DFT results

AM05 run on Be2TeS (P-4m2) (remark: doubtful: it includes the strain energy of another functional's geometry) finished: energy of mixing from BeTe and BeS in the F-43m structure = 98.96 meV/atom